Within DFT-r2SCAN, CuGaCrSe4 [P4122, No. 91] is found to have a magnitude of e²qQ/h at the Ga site of 1.10 MHz, a position of the highest-frequency peak in the gallium NQR spectrum of 0.556 MHz, an electric field gradient V_zz at Cr of -0.48 ×10²¹ V/m², an EFG asymmetry parameter η at the Cr site of 0.02, a magnitude of e²qQ/h at the Cr site of 1.73 MHz and a position of the highest-frequency peak in the chromium NQR spectrum of 0.867 MHz. Within DFT-HSE06, Ca2MnVO7 [Cm, No. 8] is found to have a calculated bandgap energy of 3.34 eV. Ca2CuAu4Si3 [P-4m2, No. 115] was studied in DFT-r2SCAN, where its abs. cross section per particle volume (small sphere in water, 400–700 nm) equals 20 μm²/μm³ and its abs. cross section per particle volume (small sphere in water, 700–1350 nm) equals 7.2 μm²/μm³. Cu2MgSnSe4 [I-42m, No. 121] was studied in HISS, where its calculated bandgap energy equals 1.37 eV.